Crystal; Symmetry; Functional; Result
Ru2Si; P-62m; r2SCAN meta-GGA; "unit cell volume 120.4 Å³; number of atoms in the cell 9; volume per atom 13.38 Å³"
LaYTa2O8; No. 5; HSE06 hybrid DFT; "unit cell volume 311.6 Å³; number of atoms in the cell 24"
UCu2P2O10; No. 12; DFT (PBEsol); unit cell volume (30 atoms) 392.4 Å³
EuMg2As2; No. 164; r2SCAN meta-GGA; volume of the conventional unit cell (5 atoms) 121.1 Å³
Na2HfS3; No. 12; r2SCANh; "unit cell volume 497.0 Å³; number of atoms in the cell 24; volume per atom 20.71 Å³"
Y8CoAgAu; Cm; DFT (PBEsol); "cell volume V 557.6 Å³; number of formula units Z 2; volume per atom 25.35 Å³"
Mg3Cu4In; No. 139; DFT (PBEsol); "volume of the unit cell 243.3 Å³; number of atoms in the cell 16"
AlSBr; No. 12; HSE06+D3; "volume of the unit cell 332.7 Å³; number of formula units Z 4"
CsCl-type NiAl; -; DFT (PBE); "conventional cell volume 24.18 Å³; number of atoms in the cell 2; volume per atom 12.09 Å³"
CoNiZnGe; No. 119; HSE12s; "unit cell volume 93.03 Å³; number of atoms in the cell 8; volume per atom 11.63 Å³"
ScPdP; No. 189; DFT (PBEsol); "unit cell volume 138.4 Å³; number of formula units Z 3"
ZnAl2Si2; No. 63; r2SCAN meta-GGA; "conventional cell volume 2816 Å³; number of atoms in the cell 160"
Li2SiAs2; No. 9; r2SCAN meta-GGA; unit cell volume (20 atoms) 384.0 Å³
NaLiGeF6; P312; DFT (PBEsol); unit cell volume (Z = 1) 109.8 Å³
P13C2; No. 166; LAK; volume of the conventional unit cell (hexagonal axes, Z = 3) 894.8 Å³
Cs2NaLiGe2F12; No. 5; r2SCAN meta-GGA; "conventional cell volume 635.7 Å³; number of formula units Z 2"
K2CuAl13Te20; No. 1; r2SCAN+rVV10; "volume of the unit cell 1154 Å³; number of atoms in the cell 36; volume per atom 32.06 Å³"
Hf2GeTiO8; No. 21; MACE-MPA-0 (machine-learned potential); unit cell volume (Z = 2) 306.7 Å³
LiAl3SnSb2; No. 44; r2SCAN meta-GGA; volume of the unit cell (Z = 2) 368.3 Å³
Nb3Au5; No. 123; BEEF-vdW; "cell volume V 146.1 Å³; number of atoms in the cell 8"
ordered HgS0.5Se0.5; No. 156; DFT (PBEsol); "unit cell volume (4 atoms) 109.0 Å³; volume per atom 27.25 Å³"
Mg2MnPd4Sb; No. 166; r2SCAN meta-GGA; "unit cell volume (hexagonal axes, 24 atoms) 389.0 Å³; volume per atom 16.21 Å³"
Li2SnF6; P321; r2SCAN+D3(BJ); "unit-cell volume 299.1 Å³; number of atoms in the cell 27"
CsAu2Zn2; I4/mmm; r2SCAN meta-GGA; "volume of the conventional unit cell 278.8 Å³; number of formula units Z 2"